Calculated properties

## Ni3AlSi in C2/m
r2SCAN results
unscreened plasma energy of free electrons: 4.66 eV
least unscreened plasma energy over polarisations: 3.98 eV
lowest plasmon: 19.63 eV
plasmonic quality −ε1/ε2 at 633 nm: 0.26
sunlight absorbed by an opaque piece: 41 %
daylight through a 10 nm film: 36 %

## monoclinic HoCrO4Br in C2/m
r2SCAN results
remark: 4f levels left out
energy above hull: 7 meV/atom
density: 5.26 g/cm³

## monoclinic CsLiRu2O8 in C2/m
HSE06 results
sizes of the largest moments within atomic spheres (Ru): 0.38 μB
sizes of the largest moments within atomic spheres (O): 0.11 μB

## orthorhombic K2GeAs2 in Ibam, Ge_As
HSE06 results
transition level above valence band (0/-1): 1.02 eV
transition level below conduction band (0/-1): 0.56 eV

## Ti2Ga3 in P4/m, (110) surface, 4.4 Å film
BEEF-vdW results
work function: 3.9 eV

## monoclinic C6H8Br2Cl4N4Pd in C2/c
r2SCAN+rVV10 results
electrons per atom (filled shells, H 1s): 0.6
band centre from the valence band top (filled shells, H 1s): -7.80 eV
electrons per atom (filled shells, Br 4p): 4.9
band centre from the valence band top (filled shells, Br 4p): -2.97 eV
electrons per atom (filled shells, Cl 3p): 5.5
band centre from the valence band top (filled shells, Cl 3p): -2.10 eV

## tetragonal ZrAgAl2 in P4/mmm
PET-MAD-S 1.6 (machine-learned potential) results
lowest optical phonon at the zone centre (negative if imaginary): 101.9 cm⁻¹

## NbC(100)/1L Sb2Te3 contact
r2SCAN+rVV10 results
remark: the sheet didn't stay whole
unrelaxed work of separation: 0.663 J/m²
spacing: 2.989 Å
work function of the contact: 3.763 eV
change of vacuum level on adding the sheet: 0.389 eV

## cubic V3Zn2N in P4132
r2SCAN results
quadrupole coupling size (Zn): 5.51 MHz
highest NQR line (Zn): 1.65 MHz
field gradient Vzz (N): -0.45 ×10²¹ V/m²
field gradient's asymmetry (N): 0.00
quadrupole coupling size (N): 0.220 MHz
highest NQR line (N): 0.165 MHz

## tetragonal SrCoGe3 in I4mm
r2SCAN results
nearest neighbours (Co–Ge): 2.29 Å
nearest neighbours (Sr–Ge): 3.17 Å

## trigonal CdZn4Te5 in P3m1
r2SCAN with spin–orbit coupling results
undoped conductivity over relaxation time (600 K): 2.1e-05 ×10¹⁸ per Ω m s
undoped conductivity over relaxation time (900 K): 0.0016 ×10¹⁸ per Ω m s

## InGeS in P4/nmm
HSE06 results
formation energy: 0.0 eV per atom